DFT results

Zn2SeS (space group Pmn21); SevenNet-l3i5 (machine-learned potential); unit cell volume: 175.7 Å³; number of formula units Z: 2; volume per atom: 21.97 Å³
Li2Mg2In (space group R-3m, rhombohedral); DFT-PBE; unit-cell volume (hexagonal axes, 15 atoms): 308.9 Å³
R-niobium pentoxide; DFT (r2SCAN); unit cell volume (Z = 2): 196.4 Å³
vanadium dioxide (VO2) (space group Fm-3m, cubic); revPBE; cell volume (Z = 4): 110.0 Å³
CsAsSe2 (space group P21/c, monoclinic); r2SCAN+rVV10; unit-cell volume (32 atoms): 1070 Å³
CaLaAuCu (space group P3m1, trigonal); HSE03+SOC; unit-cell volume: 108.9 Å³; number of atoms in the cell: 4
K2AgSb (space group Cmcm, orthorhombic); DFT-PBE; volume of the conventional unit cell: 565.1 Å³; number of atoms in the cell: 16
orthorhombic neodymium gallate; SCAN; unit cell volume (Z = 4): 230.8 Å³
TiTa2VC3 (space group R3m); BEEF-vdW; unit cell volume (hexagonal axes): 244.8 Å³; number of formula units Z: 3
Sr2Mg2SiSn (space group P21/m, monoclinic); r2SCAN+rVV10; cell volume V: 333.0 Å³; number of atoms in the cell: 12
YLuNi8Cd2 (space group P-4m2, tetragonal); DFT (r2SCAN); unit cell volume: 167.3 Å³; number of atoms in the cell: 12; volume per atom: 13.94 Å³
BaCu2(PO4)2 (space group P-1); r2SCAN+U; volume of the unit cell: 728.0 Å³; number of formula units Z: 4
Cd3HgTe4 (space group Pm-3m); hybrid DFT (HSE06); conventional cell volume: 224.4 Å³; number of atoms in the cell: 8
LaNiZn3 (space group Cmcm, orthorhombic); DFT (r2SCAN); unit cell volume: 363.0 Å³; number of formula units Z: 4; volume per atom: 18.15 Å³
Cs2Na3LiAsP (space group Pm); DFT-PBEsol; cell volume: 243.1 Å³; number of atoms in the cell: 8; volume per atom: 30.39 Å³
K2O (space group P42/mnm); DFT (LDA); cell volume (Z = 2): 140.5 Å³; volume per atom: 23.41 Å³
Ag3Cd (space group Pm-3m, cubic); PET-OMAD-S (machine-learned potential); volume of the unit cell: 69.24 Å³; number of formula units Z: 1
ω-iron; PET-OMat-S (machine-learned potential); unit cell volume: 32.12 Å³; number of atoms in the cell: 3; volume per atom: 10.71 Å³
YFeCoB2 (space group I-4m2, tetragonal); MACE-MPA-0 (machine-learned potential); unit-cell volume: 121.3 Å³; number of formula units Z: 2
La5Ag4Sn (space group P4/mmm, tetragonal); PET-OMat-S (machine-learned potential); cell volume V: 286.9 Å³; number of atoms in the cell: 10
hcp nickel (space group P63/mmc, hexagonal); MEAM (force field); conventional cell volume (2 atoms): 21.87 Å³
Zr3Sb2S8 (space group R-3m, rhombohedral); HSE06+D3; unit cell volume (hexagonal axes): 890.0 Å³; number of formula units Z: 3
BaIr2B2 (space group I4/mmm, tetragonal); PET-MAD-S 1.6 (machine-learned potential); cell volume V: 177.7 Å³; number of formula units Z: 2; volume per atom: 17.77 Å³
KLi2AgI4 (space group Aem2, orthorhombic); DFT-PBEsol; cell volume: 1190 Å³; number of atoms in the cell: 32
HfZrNi2Sn2 (space group P-4m2); PET-OMAD-S (machine-learned potential); unit cell volume: 111.0 Å³; number of formula units Z: 1; volume per atom: 18.51 Å³
LiAgH2 (space group R-3m, rhombohedral); PBE+D3; unit cell volume (hexagonal axes, Z = 3): 123.3 Å³
protactinium oxytribromide (PaOBr3) (space group C2/m, monoclinic); r2SCAN+rVV10; unit cell volume (20 atoms): 575.0 Å³; volume per atom: 28.75 Å³
TiRu2RhAl2 (space group Cmmm, orthorhombic); hybrid DFT (HSE06); volume of the unit cell: 161.8 Å³; number of formula units Z: 2
SrCaPt3Cu (space group R3m, rhombohedral); DFT (LDA); unit-cell volume (hexagonal axes, Z = 3): 321.8 Å³; volume per atom: 17.88 Å³
indium arsenide (InAs); PBE+D3(BJ); conventional cell volume: 230.5 Å³; number of atoms in the cell: 8
TiPdGe (space group P-62m, hexagonal); SevenNet-0 (machine-learned potential); cell volume: 143.6 Å³; number of atoms in the cell: 9
YAg3PdO4 (space group Cmce, orthorhombic); hybrid DFT (HSE06); cell volume (Z = 8): 1056 Å³